Computed values

compound, symmetry, method, result
Sn2CdZnO4, No. 123, optB88-vdW, conventional cell volume 116.6 Å³; number of atoms in the cell 8
InAsTe3, C2/m, HSE06, volume of the conventional unit cell 710.6 Å³; number of atoms in the cell 20; volume per atom 35.53 Å³